Compound & Space group & Case & Functional & Remark & Result \\
\hline
Pt3RhSn2 & #26 & - & r2SCAN & - & states at the Fermi level 0.32 per eV per atom \\
Cu2S4SiSr & #121 & biaxially strained by +3.6% in the (001) plane, cell otherwise fixed & PBEsol & without LO-TO splitting & highest zone-center phonon 479 cm-1 \\
O12RuY6 & #148 & - & HSE06 & - & hole mass in the heaviest direction 3.7 m_e; hole density of states mass 3.7 m_e; effective density of valence states at 300 K 1.8e+20 per cm³ \\
β-Ga2O3 & - & titanium–oxygen complex (Ti_Ga–O_i) & HSE06 & - & net spin moment (charge +2) 1 μB; net spin moment (charge +1) 0 μB; net spin moment (charge -1) 0 μB \\
K3WS4 & I-43m & (001) surface, 7.6 Å film & r2SCAN+SOC & - & calculated band gap 0.00 eV \\
melt-quenched amorphous Ni70Si30 & - & - & r2SCAN & a learned potential made the glass & density 7.54 g/cm³ \\
AgSnAsTe3 & P21/m & - & r2SCAN with spin–orbit coupling & The undoped crystal's own electrons and holes change the coefficient by 10 μV/K or more up to 10¹⁹ per cm³ at 600 K and up to 10²⁰ at 900 K, and the second set's often at heavier doping and lower temperature too. Those values, of which some even have their sign reversed, hang on the gap, and on giving electrons and holes the same relaxation time. r2SCAN usually makes a gap too narrow. HSE06 gives these bands a gap of 0.54 eV & undoped conductivity over relaxation time (best conducting, 300 K) 0.0073 ×10¹⁸ per Ω m s; undoped conductivity over relaxation time (best conducting, 600 K) 0.65 ×10¹⁸ per Ω m s; undoped conductivity over relaxation time (best conducting, 900 K) 3.5 ×10¹⁸ per Ω m s; undoped conductivity over relaxation time (second, 300 K) 0.0061 ×10¹⁸ per Ω m s; undoped conductivity over relaxation time (second, 600 K) 0.59 ×10¹⁸ per Ω m s; undoped conductivity over relaxation time (second, 900 K) 3.1 ×10¹⁸ per Ω m s \\
AlAsInP & #25 & with the lattice vectors of InGaPAs & PBEsol & without LO-TO splitting & highest zone-center phonon 408 cm-1 \\
S3SbTl3 & #160 & nitrogen on the sulfur site (N_S) & r2SCAN+rVV10 with HSE06 band edges & further charges may be stable & transition level above valence band (+2/+1) 0.48 eV; transition level below conduction band (+2/+1) 1.45 eV; transition level above valence band (+1/-1) 0.74 eV; transition level below conduction band (+1/-1) 1.19 eV \\
1:2 ordered perovskite Ba3MgNb2O9 & - & cobalt on the magnesium site (Co_Mg) & r2SCAN with HSE06 band edges & further charges may be stable & zero phonon line (electron capture at charge +1) 2.25 eV; relaxation energy (electron capture at charge +1) 0.83 eV; mean phonon energy (electron capture at charge +1) 69 meV; lower bound on the Huang Rhys factor (electron capture at charge +1) 12.0; classical barrier to nonradiative capture (electron capture at charge +1) 0.61 eV; emission peak if radiative (electron capture at charge +1) 1.42 eV \\
CrV8 (100) & #139 & 8.8 Å thick film & MACE-MPA-0 (machine-learned potential) & - & surface energy 2.81 J/m2 \\
Pb2NbO2(SeO3)2Cl & P21 & Nd on Pb's site, site 2a at 0.31 0.45 0.52, in the growth that favours it most & r2SCAN with HSE06 band edges & further charges may be stable & formation energy with Fermi level in mid gap 0.15 eV \\
Br4CsK2Li & #63 & - & r2SCAN+rVV10 & - & electron mass (along a) 0.39 m_e; electron mass (along c) 0.40 m_e; electron mass (along b) 0.40 m_e \\
KO7SbZn4 & #186 & - & r2SCAN & - & formation energy -1.70 eV/atom \\
Na2PbS4U & #10 & - & r2SCAN & - & electron density of states mass 4.0 m_e; effective density of conduction states at 300 K 2e+20 per cm³; distance to the next conduction band of its spin 0.10 eV; hole mass 2.7 m_e; hole density of states mass 5.6 m_e; effective density of valence states at 300 K 3.3e+20 per cm³ \\
Te2O5 & P21 & - & r2SCAN & signs depend on the cell's orientation & piezoelectric strain coefficient (d14) -3.9 pC/N; piezoelectric strain coefficient (d16) -0.3 pC/N; piezoelectric strain coefficient (d21) -2.5 pC/N; piezoelectric strain coefficient (d22) 3.5 pC/N; piezoelectric strain coefficient (d23) 13.0 pC/N; piezoelectric strain coefficient (d25) -2.4 pC/N \\